Simulation summary

We ran r2SCAN+rVV10 on C14H12Br4Hg2N4 (space group P-1) and found that its E_hull is 268 meV/atom, its cohesive energy per atom is 4.58 eV per atom, its density is 3.39 g/cm^3 and its formation enthalpy with spin-orbit coupling is -0.060 eV per atom.